DFT results

Task: estimate the r²SCAN + spin-orbit coupling result for AlGaMgO$_4$ (Imma).
Answer: valence-band spin-splitting energy 0.00 meV, valence-band spin-splitting strength α$_v$ 0.00 eV Å, conduction band spin-splitting energy 0.00 meV and conduction-band spin-splitting coefficient α 0.00 eV Å

Q: What does r²SCAN + spin-orbit coupling give for RbZrCl5 (C2/c)?
A: The valence-band spin-splitting energy is 0.00 meV, the valence-band spin-splitting strength α$_v$ is 0.00 eV Å, the conduction band spin-splitting energy is 0.00 meV and the conduction-band spin-splitting coefficient α is 0.00 eV Å.

Q: What does r²SCAN + spin-orbit coupling give for Cd$_4$SeS$_3$ (R3m)?
A: The valence-band spin-splitting energy is 0.00 meV and the conduction band spin-splitting energy is 0.00 meV.

Task: estimate the r²SCAN + spin-orbit coupling result for K$_2$ScCO$_7$P (P2$_1$/m).
Answer: valence-band spin-splitting energy 0.00 meV, valence-band spin-splitting strength α$_v$ 0.00 eV Å, conduction band spin-splitting energy 0.00 meV and conduction-band spin-splitting coefficient α 0.00 eV Å

Task: estimate the r²SCAN + spin-orbit coupling result for Sr2SiTe2S2 (P21/m).
Answer: valence-band spin-splitting energy 0.00 meV, valence-band spin-splitting strength α$_v$ 0.00 eV Å, conduction band spin-splitting energy 0.00 meV and conduction-band spin-splitting coefficient α 0.00 eV Å

Q: What does r²SCAN + spin-orbit coupling give for AcLa$_3$O$_4$Cl$_4$ (Pmm2)?
A: The valence-band spin-splitting energy is 58 meV and the conduction band spin-splitting energy is 0.00 meV.

Task: estimate the r²SCAN + spin-orbit coupling result for LiSnCl3 (R3c).
Answer: valence-band spin-splitting energy 12 meV, conduction band spin-splitting energy 32 meV and conduction-band spin-splitting coefficient α 0.32 eV Å

Task: estimate the r²SCAN + spin-orbit coupling result for RbYSe$_2$O$_6$ (Pnma).
Answer: valence-band spin-splitting energy 0.00 meV, valence-band spin-splitting strength α$_v$ 0.00 eV Å, conduction band spin-splitting energy 0.00 meV and conduction-band spin-splitting coefficient α 0.00 eV Å

Task: estimate the r²SCAN + spin-orbit coupling result for C$_{10}$H$_{16}$MoN$_6$ (P$\bar{1}$).
Answer: valence-band spin-splitting energy 0.00 meV, valence-band spin-splitting strength α$_v$ 0.00 eV Å, conduction band spin-splitting energy 0.00 meV and conduction-band spin-splitting coefficient α 0.00 eV Å

Task: estimate the r²SCAN + spin-orbit coupling result for Cd$_2$Hg$_2$MgTe$_5$ (I$\bar{4}$m2).
Answer: valence-band spin-splitting energy 0.00 meV, valence-band spin-splitting strength α$_v$ 0.12 eV Å, conduction band spin-splitting energy 0.00 meV and conduction-band spin-splitting coefficient α 0.11 eV Å

Q: What does r²SCAN + spin-orbit coupling give for C$_{10}$H$_{15}$N$_3$O$_4$ (Pc)?
A: The valence-band spin-splitting energy is 0.00 meV and the conduction band spin-splitting energy is 0.00 meV.

Task: estimate the r²SCAN + spin-orbit coupling result for C16H14 (C2/c).
Answer: valence-band spin-splitting energy 0.00 meV, valence-band spin-splitting strength α$_v$ 0.00 eV Å, conduction band spin-splitting energy 0.00 meV and conduction-band spin-splitting coefficient α 0.00 eV Å